{"formula": "layered perovskite Ti2Ca3O7", "case": "titanium on the calcium site (TiCa), 8b position, fractional coordinates 0.19, 0.24, 0.08", "xc": "HSE06", "remark": "further charges may be stable", "(2+/+) CTL above the VBM [eV]": 3.95, "(2+/+) CTL below the CBM [eV]": 0.11}
{"formula": "UCeH2Br4", "sg": "P-6m2", "xc": "r2SCAN+rVV10", "formation energy relative to the convex hull [meV per atom]": 0.0, "cohesive energy per atom [eV per atom]": 4.17, "D_calc [g/cc]": 5.98, "formation enthalpy with spin-orbit coupling [eV per atom]": -1.538}
{"formula": "Ba2As2Te5", "sg": "P2_1", "xc": "r2SCAN+rVV10", "formation energy relative to the convex hull [meV per atom]": 6, "cohesive energy per atom [eV per atom]": 3.52, "D_calc [g/cc]": 5.65, "formation enthalpy with spin-orbit coupling [eV per atom]": -0.950}
{"formula": "Al2Ti5C2N", "sg": "R-3m", "xc": "r2SCAN", "Ti-3d N(EF) per eV per Ti atom": 0.69, "Al-3p N(EF) per eV per Al atom": 0.15, "C-2p N(EF) per eV per C atom": 0.032, "N-2p N(EF) per eV per N atom": 0.026}
{"formula": "Ga6YCa5", "sg": "Immm", "xc": "r2SCAN", "CIELAB lightness": 82, "CIELAB a*": 1, "b* value": 1, "chroma C*": 2}
{"formula": "MnW2B2", "sg": "P4/mbm", "case": "neutral hydrogen in an interstitial position (H(i)), 30-atom simulation cell, with respect to the elemental phases", "xc": "PET-OMat-S (machine-learned potential)", "remark": "not the ground state", "ΔEf [eV]": 0.5}
{"formula": "MnLi2RbCl6", "sg": "P1", "xc": "r2SCAN+U+rVV10", "energy separation between the spin-up and spin-down valence band maxima [eV]": 0.43, "opposite-spin CBM relative to the overall CBM [eV]": 2.61}
{"formula": "AuRh2Mg6", "sg": "P-3m1", "xc": "r2SCAN", "worst-axis resistivity scaling figure of merit ρ0 × λ [×10⁻¹⁶ Ω m²]": 13.0}
{"formula": "MnFe3Al2", "sg": "Cmmm", "xc": "r2SCAN", "average energy of a set of vacancies [eV]": 1.77}
{"formula": "C22H26CdN8O6", "sg": "P-1", "xc": "r2SCAN+rVV10", "elastic stiffness constant C11 [GPa]": 30.8, "elastic stiffness constant C12 [GPa]": 13.2, "elastic stiffness constant C13 [GPa]": 9.0, "elastic stiffness constant C22 [GPa]": 25.1, "elastic stiffness constant C23 [GPa]": 14.4, "elastic stiffness constant C33 [GPa]": 31.5}
{"formula": "6H-ZnS", "sg": "P6_3mc", "case": "vacancy on the sulfur sublattice (VS), Wyckoff position 2b at (1/3, 2/3, 0.29)", "xc": "DD-RSH-CAM", "(2+/0) CTL above the VBM [eV]": 1.96, "(2+/0) CTL below the CBM [eV]": 2.15, "(0/-) CTL above the VBM [eV]": 3.66, "(0/-) CTL below the CBM [eV]": 0.45, "(-/2-) CTL above the VBM [eV]": 3.87, "(-/2-) CTL below the CBM [eV]": 0.24}
{"formula": "SnTi3O8", "sg": "P-43m", "xc": "HSE06+BSE", "binding energy Eb of the lowest-energy direct exciton [eV]": 0.450, "optical gap (lowest bright exciton) [eV]": 3.635, "refractive index at λ = 589 nm from the Bethe–Salpeter equation": 2.703}
{"formula": "Ga19P7Se13", "sg": "Cm", "xc": "r2SCAN+rVV10", "modulus of rigidity [GPa]": 26, "modulus of elasticity [GPa]": 66}
{"formula": "Tl4N2Br5", "sg": "C2/m", "xc": "r2SCAN+rVV10", "Tl-6s N(EF) per eV per Tl atom": 0.28, "Tl-6p N(EF) per eV per Tl atom": 0.022, "N-2p N(EF) per eV per N atom": 0.005, "Br-4p N(EF) per eV per Br atom": 0.39}
{"formula": "TlAg2AlSe4", "sg": "I-4", "xc": "r2SCAN+rVV10", "electric field gradient Vzz at Se [×10²¹ V/m²]": 16.6, "EFG asymmetry parameter η at the Se site": 0.83}
{"formula": "Ir7CoZn4", "sg": "C2", "xc": "MACE-MPA-0 (machine-learned potential)", "VRH shear modulus G [GPa]": 79.11, "Hill Young's modulus EH [GPa]": 212.7, "Poisson's ratio (Voigt–Reuss–Hill average)": 0.344, "longitudinal sound velocity vl (polycrystalline) [km/s]": 4.500, "polycrystalline transverse sound velocity [km/s]": 2.192, "ΘD (elastic) [K]": 304.2}
{"formula": "LaBr3", "sg": "R-3", "xc": "rVV10", "B0 [GPa]": 10}
{"formula": "MgTiN2", "sg": "R-3m", "case": "at 4.5 GPa", "xc": "HSE06", "calculated energy band gap [eV]": 1.3}
{"formula": "Cu4Pt", "sg": "I4/m", "xc": "r2SCAN", "lowest zone-centre optic mode frequency (negative when imaginary) [cm⁻¹]": 131.9}
{"formula": "Al4Li3Sr2Si", "sg": "P-4m2", "xc": "PBEsol", "E_f [eV per atom]": -0.1}
{"formula": "In2Sc4O", "sg": "I4/mmm", "xc": "HSE06", "calculated energy band gap [eV]": 0.0}
{"formula": "RuMnLaCaO6", "sg": "Pc", "xc": "r2SCAN+U", "mean Bader charge on calcium atoms [e]": 1.61, "mean Bader charge on lanthanum atoms [e]": 2.16, "mean Bader charge on manganese atoms [e]": 1.62, "mean Bader charge on ruthenium atoms [e]": 2.02, "mean Bader charge on oxygen atoms [e]": -1.24}
{"formula": "ordered Ga0.75Al0.25P0.5As0.5", "sg": "Fmm2", "case": "under biaxial strain of +0.5% in the (100) plane", "xc": "PBEsol", "cell volume per atom [Å³ per atom]": 22}
{"formula": "NdB3O6", "sg": "C2/c", "case": "substitutional magnesium impurity at the neodymium site (MgNd)", "xc": "DD-RSH-CAM", "remark": "further charges may be stable; 4f levels left out", "(0/-) CTL above the VBM [eV]": 2.48, "(0/-) CTL below the CBM [eV]": 7.10}
{"formula": "TaOBr2Cl", "sg": "C2/m", "xc": "r2SCAN+rVV10", "per-atom electron population of the occupied Ta(5d) states": 2.7, "centroid of the occupied Ta 5d PDOS (E_VBM = 0) [eV]": -3.32, "per-atom electron population of the occupied O(2p) states": 4.8, "centroid of the occupied O 2p PDOS (E_VBM = 0) [eV]": -3.14, "per-atom electron population of the occupied Br(4p) states": 5.2, "centroid of the occupied Br 4p PDOS (E_VBM = 0) [eV]": -1.55}
{"formula": "Rh8La3Sr", "sg": "R3m", "xc": "r2SCAN", "worst-axis resistivity scaling figure of merit ρ0 × λ [×10⁻¹⁶ Ω m²]": 19.8}
{"formula": "TaAl2Sr3O9", "sg": "P-3m1", "xc": "r2SCAN", "electric field gradient Vzz at Al [×10²¹ V/m²]": -0.02, "electric field gradient Vzz at Ta [×10²¹ V/m²]": -2.64, "EFG asymmetry parameter η at the Ta site": 0.00, "magnitude of the Ta quadrupole coupling constant [MHz]": 202, "highest-frequency Ta NQR line [MHz]": 43.4}
{"formula": "MnRbAsO", "sg": "Pmc2_1", "xc": "r2SCAN shifted to the HSE06 gap", "direct absorption onset at α = 10 μm⁻¹ [eV]": 0.70, "ideal solar cell efficiency for a 0.5 μm thick absorber with direct absorption only [%]": 20.5}
{"formula": "CuMgS2O8", "sg": "P2_1/c", "xc": "r2SCAN+U", "E_f [eV per atom]": -1.8}
{"formula": "In6Au2Pt", "sg": "Immm", "xc": "r2SCAN", "average volume of platinum atoms by Bader partitioning [Å³]": 25.8, "average volume of gold atoms by Bader partitioning [Å³]": 26.4, "average volume of indium atoms by Bader partitioning [Å³]": 21.3}
{"formula": "3R-MoSeS", "sg": "R3m", "case": "sulfur on the molybdenum site (SMo)", "xc": "r2SCAN+rVV10 with HSE06 band edges", "ZPL (e⁻ capture at q = 0) [eV]": 0.75, "dFC (electron capture, initial charge state 0) [eV]": 0.03, "Eem (radiative e⁻ capture, initial charge 0) [eV]": 0.71, "300 K emission peak width (FWHM) for capture of a CBM electron by the 0 charge state [eV]": 0.10}
{"formula": "Cs2I4O11", "sg": "P21/c", "case": "interstitial O", "xc": "r2SCAN with HSE06 band edges", "(2+/+) CTL above the VBM [eV]": 1.39, "(2+/+) CTL below the CBM [eV]": 2.94}